First-principles data

When orthorhombic In₈SiO₁₄ in Pmc2₁, No. 26 is calculated with r²SCAN with independent particles and HSE06's gap, at long wavelengths, the Δn(ω→0) in the IPA is 0.006 and the long-wavelength refractive index (IPA) is 1.88.
We ran DFT (PBEsol) on monoclinic AuAg₂SF₂ in C2/c, No. 15 and found that its enthalpy of formation is -0.54 eV atom⁻¹.
We ran r²SCAN+U on rhombohedral ScNi₂BiO₆ in R3, No. 146 (calculated at 300 K) and found that its median mean free path of heat-carrying phonons is 110 nm, its median group velocity of heat-carrying phonons is 3.1 km s⁻¹ and its median lifetime of the phonons responsible for heat conduction is 30 ps.
When orthorhombic AlGa₂Ir₂NiHf₃ in Amm2, No. 38 is calculated with r2SCAN meta-GGA, the theoretical electronic band gap Eg with SOC included is 0.00 eV.
When cobalt replacing aluminum in 4H-AlN (2b site (1/3, 2/3, 0.25)) is calculated with r²SCAN with HSE06 band edges, the no. of unpaired electrons for defect charge +2 is 0.00, the no. of unpaired electrons for defect charge +1 is 5, the no. of unpaired electrons for defect charge 0 is 4 and the no. of unpaired electrons for defect charge -1 is 3.
We ran HSE06 hybrid DFT on triclinic C₁₆H₁₀N₂OS in P-1, No. 2 and found that its theoretical E_gap is 2.49 eV.
When the Al₂O₃(11-23) (R-3c)/RbI(100) (Fm-3m) heterointerface is calculated with r²SCAN+rVV10 with HSE06 band edges, the valence-band offset (Al₂O₃ minus RbI) is -1.08 eV and the conduction-band offset (Al₂O₃ minus RbI) is 2.51 eV.
We ran r2SCAN meta-GGA on Si on Te's site in amorphous TeO2 (mean over sites, Fermi level at the valence band's top, against Si and trigonal Te) (remark: the same calculation in HSE06 failed its lab check; a learned potential made the glass) and found that its defect formation enthalpy in charge state +1 is -5.52 eV, its defect formation enthalpy in charge state 0 is -5.28 eV, its defect formation enthalpy in charge state -1 is -2.88 eV and its defect formation enthalpy in charge state -2 is -1.23 eV.
When monoclinic Rh₄Co₃FeAs₈ in Cm, No. 8 is calculated with optPBE-vdW (remark: doubtful: it includes the strain energy of another functional's geometry), the enthalpy of formation is -0.28 eV atom⁻¹.
When hexagonal Co₂SbTe₂ in P6₃/mmc, No. 194 is calculated with r²SCAN+rVV10, the λ at the reflectance dip is 540 nm and the reflectance at the dip is 44 %.
When tetragonal ordered LiSn₀.₅Si₀.₅S₂ in I-42m, No. 121 is calculated with HSE06 hybrid DFT, the theoretical E_gap is 2.56 eV.
When SnGeSe2 in Pmc21 (at 600 K) is calculated with r²SCAN+rVV10, the lattice thermal conductivity κL of an individual 100 nm crystallite along the a axis is 1.4 W/m·K, the lattice thermal conductivity along the b axis within a single 100 nm grain is 0.64 W/m·K and the κL along c in a single 100 nm grain is 0.44 W/m·K.